Computed values

| Crystal | Space group | Case | Functional | V/N [Å^3/atom] |
|---|---|---|---|---|
| CoRu3Ta2 | R-3m, #166 | - | DFT-PBEsol | 14.4 |
| Al3Pd7 | C2/m, #12 | biaxially strained by -2.4% in the (010) plane | DFT-r2SCAN | 14.1 |